Computed values

| Crystal | Space group | Functional | Result |
|---|---|---|---|
| ScAgF4 | R-3m | SevenNet-0 (machine-learned potential) | cell volume V (hexagonal axes, Z = 3) 246.5 Å³ |
| Ni$_{3}$Bi$_{4}$ | C2/m, No. 12 | MACE-MPA-0 (machine-learned potential) | cell volume V (Z = 2) 301.4 Å³ |
| CoPd$_{3}$Ni$_{2}$ | Amm2, No. 38 | GGA-PBEsol | cell volume V (12 atoms) 152.9 Å³; volume per atom 12.74 Å³ |
| Hg$_{2}$AsI | R-3m, No. 166 | PET-MAD-S 1.6 (machine-learned potential) | cell volume V (hexagonal axes) 332.8 Å³; number of atoms in the cell 12 |